According to r²SCAN+rVV10, the (110) surface of Pb2HfS4 (Pbam) (remark: perhaps lowered by a distortion) has a surface energy of 0.34 J m⁻².

At the r2SCAN meta-GGA level, the (010) surface of RuScY2 (Pnma) shows a surface energy of 1.22 J m⁻².

According to r²SCAN+U, the (10-14) surface of Mn3O7Zn (R-3) (outermost layer O, subsurface O and Mn) has a surface energy of 1.05 J m⁻².

According to rev-vdW-DF2, the (100) surface of CaRuRhC2 (I-4m2) (11.1 Å film) (remark: doubtful: it includes the strain energy of another functional's geometry) has a surface energy of 1.67 J m⁻².

At the r²SCAN+rVV10 level, the (100) surface of Cl5SmTl2 (Pnma) shows a surface energy of 0.27 J m⁻².

At the SevenNet-0 (machine-learned potential) level, the (010) surface of Ca3Pt4Si2 (C2/m) (t_film = 8.5 Å) shows a surface energy of 0.96 J m⁻².

According to optPBE-vdW, the (100) surface of IrLaSn3 (I4mm) (t_film = 4.8 Å) (remark: doubtful: it includes the strain energy of another functional's geometry) has a surface energy of 0.75 J m⁻².

According to r²SCAN+U, the (112) surface of Ca3WO6 (P21/c) has a surface energy of 1.19 J m⁻².